DFT results

formula & space group & functional & result \\
\hline
Sc3Pd7Si4 & No. 12 & r²SCAN & cell volume V 442.7 Å³; number of formula units Z 2 \\
MnCo2Pt5 & Fmm2 & MACE-MPA-0 (machine-learned potential) & unit cell volume 465.0 Å³; number of formula units Z 4 \\
PtPd4Au4 & No. 139 & EAM (force field) & volume of the unit cell 283.1 Å³; number of atoms in the cell 18 \\
Cd2Hg4SeS5 & No. 1 & SOGGA11 & volume of the conventional unit cell 349.1 Å³; number of atoms in the cell 12 \\